crystal & symmetry & method & result \\
\hline
orthorhombic CaV2O4 & C2221 & r2SCAN+U & conventional cell volume 296.0 Å³; number of formula units Z 4 \\
trigonal YHgO6I & P312 & MS1 & unit cell volume (Z = 1) 125.7 Å³ \\
orthorhombic Pb3SnSe4 & Pmm2 & DFT-PBEsol & unit cell volume 223.1 Å³; number of formula units Z 1; volume per atom 27.89 Å³ \\
tetragonal KZn4As3 & P4/mmm & DFT-r2SCAN & unit cell volume (Z = 1) 174.2 Å³; volume per atom 21.77 Å³ \\
ScNiAl & P-62m & DFT-r2SCAN & cell volume 141.6 Å³; number of formula units Z 3 \\
orthorhombic CsPbBr3 & Pnma & DFT-PBEsol & volume of the unit cell (20 atoms) 734.1 Å³ \\
3R-LaCuO2 & - & DFT-PBE & unit cell volume (hexagonal axes) 223.2 Å³; number of atoms in the cell 12 \\
monoclinic Sc5In2N7 & C2/m & DFT-PBEsol & unit cell volume (28 atoms) 323.1 Å³; volume per atom 11.54 Å³ \\